Computed values

| Crystal | Symmetry | Method | Result |
|---|---|---|---|
| κ-Fe3AlC | - | PET-OMat-S (machine-learned potential) | volume of the conventional unit cell 52.10 Å³; number of formula units Z 1; volume per atom 10.42 Å³ |
| Cs2AgCuF6 | I4/mmm, No. 139 | r²SCAN | volume of the conventional unit cell 326.2 Å³; number of atoms in the cell 20 |